Computed values

We ran r²SCAN on aluminum at the hafnium position in amorphous Hf$_{18.18}$N$_{18.18}$O$_{45.45}$Si$_{18.18}$ (average over sites) (remark: the same calculation in HSE06 failed its lab check in oxides; a learned potential made the glass) and found that its (0/−1) level relative to the valence band maximum is 0.31 eV.

We ran HSE06 on carbon at the nitrogen position in Ca$_{4}$N$_{4}$Ti (P-1) (2i site at (0.12, 0.17, 0.57)) and found that its (+1/0) level relative to the valence band maximum is 0.67 eV, its (+1/0) level's depth below the conduction band minimum is 1.82 eV, its (0/−1) level relative to the valence band maximum is 1.34 eV and its (0/−1) level's depth below the conduction band minimum is 1.14 eV.

We ran HSE06 on F on S's site in wurtzite-stannite Cu2ZnGeS4 (Pmn21) (site 2a at 0 0.34 0.87) and found that its (+1/−1) level relative to the valence band maximum is 0.91 eV and its (+1/−1) level's depth below the conduction band minimum is 0.86 eV.

When C on O's site in Ge(SeO3)2 (P21/c) (site 4e at 0.28 0.16 0.98) is calculated with r²SCAN with HSE06 band edges, the (−1/−2) level relative to the valence band maximum is 4.03 eV and the (−1/−2) level's depth below the conduction band minimum is 1.80 eV.

When lead at the bismuth position in Bi$_{6}$MgO$_{16}$S$_{2}$ (C2) (4c site (0.15, 0.51, 0.65)) is calculated with HSE06, the (+1/−1) level relative to the valence band maximum is 0.85 eV and the (+1/−1) level's depth below the conduction band minimum is 3.45 eV.

We ran r²SCAN+rVV10 with HSE06 band edges on silicon at the nitrogen position in C$_{2}$H$_{9}$BKN (P2$_{1}$/c) and found that its (+1/0) level relative to the valence band maximum is 1.03 eV, its (+1/0) level's depth below the conduction band minimum is 3.99 eV, its (0/−1) level relative to the valence band maximum is 3.64 eV and its (0/−1) level's depth below the conduction band minimum is 1.38 eV.

When molybdenum on the yttrium site in MoO$_{12}$Se$_{3}$Y$_{2}$ (P-1) (2i site at (0.2, 0.18, 0.17)) is calculated with HSE06, the (+3/+2) level relative to the valence band maximum is 0.88 eV, the (+3/+2) level's depth below the conduction band minimum is 3.30 eV, the (+2/+1) level relative to the valence band maximum is 1.18 eV, the (+2/+1) level's depth below the conduction band minimum is 3.00 eV, the (+1/0) level relative to the valence band maximum is 3.10 eV and the (+1/0) level's depth below the conduction band minimum is 1.09 eV.

We ran HSE06 on lanthanum at the strontium position in BiO$_{11}$Sr$_{2}$V$_{3}$ (P-1) (2i site at (0.15, 0.25, 0.48)) (remark: further charges may be stable) and found that its (+1/0) level relative to the valence band maximum is 2.94 eV and its (+1/0) level's depth below the conduction band minimum is 1.11 eV.

When germanium at the niobium position in amorphous Nb$_{28.57}$O$_{71.43}$ (average over sites) is calculated with HSE06 (remark: this method failed its lab check; a learned potential made the glass), the (0/−1) level relative to the valence band maximum is 1.14 eV, the (0/−1) level's depth below the conduction band minimum is 3.17 eV, the (−1/−3) level relative to the valence band maximum is 3.88 eV and the (−1/−3) level's depth below the conduction band minimum is 0.44 eV.

We ran HSE06 on the Ag_Cd defect in monoclinic CdSO4·H2O (P2_1/c, No. 14) and found that its (+1/0) level relative to the valence band maximum is 0.36 eV, its (+1/0) level's depth below the conduction band minimum is 5.26 eV, its (0/−1) level relative to the valence band maximum is 2.08 eV and its (0/−1) level's depth below the conduction band minimum is 3.54 eV.

When magnesium at the aluminum position adjacent to nitrogen at the oxygen position in corundum (alumina) is calculated with HSE06 (remark: Mg_Al–N_O(+4) can rearrange into a lower defect; Mg_Al–N_O(+4) may not be converged), the (+4/+3) level relative to the valence band maximum is 0.10 eV and the (+4/+3) level's depth below the conduction band minimum is 8.00 eV.

We ran r²SCAN on B on Si's site next to interstitial Fe in diamond cubic Si (Fd-3m) and found that its (+1/0) level relative to the valence band maximum is -0.12 eV.

We ran HSE06 on nitrogen on the oxygen site in GaNO$_{2}$Zn$_{2}$ (Cmc2$_{1}$) and found that its (+1/0) level relative to the valence band maximum is 0.15 eV, its (+1/0) level's depth below the conduction band minimum is 2.48 eV, its (0/−1) level relative to the valence band maximum is 1.04 eV and its (0/−1) level's depth below the conduction band minimum is 1.60 eV.

When an oxygen vacancy in indium niobate (P2/c) (Wyckoff site 4g, x = 0.24, y = 0.12, z = 0.6) is calculated with HSE06 (remark: further charges may be stable), the (+2/0) level relative to the valence band maximum is 3.36 eV, the (+2/0) level's depth below the conduction band minimum is 1.51 eV, the (0/−1) level relative to the valence band maximum is 3.98 eV and the (0/−1) level's depth below the conduction band minimum is 0.89 eV.

When an oxygen self-interstitial in Na$_{2}$O$_{11}$Ta$_{4}$ (R-3c) is calculated with r²SCAN with HSE06 band edges (remark: further charges may be stable), the (0/−2) level relative to the valence band maximum is 2.32 eV and the (0/−2) level's depth below the conduction band minimum is 2.69 eV.

When vanadium on the scandium site in scandium vanadate (Cmcm) is calculated with HSE06 (remark: further charges may be stable), the (+2/+1) level relative to the valence band maximum is 1.10 eV, the (+2/+1) level's depth below the conduction band minimum is 3.53 eV, the (+1/0) level relative to the valence band maximum is 2.37 eV, the (+1/0) level's depth below the conduction band minimum is 2.25 eV, the (0/−1) level relative to the valence band maximum is 4.08 eV and the (0/−1) level's depth below the conduction band minimum is 0.55 eV.